First-principles data

At the r2SCAN meta-GGA level, Hf2TiNi2Rh2As4 in Pm shows an ω_max of 299 cm-1, a ⟨ωph⟩ of 168 cm-1, a Debye temperature from the mean phonon frequency of 323 K, a largest gap in the phonon spectrum of 8 cm-1, a zero-point vibrational energy (ZPVE) of 31.3 meV/atom and an isochoric specific heat capacity (298 K) of 0.251 kJ/(kg K).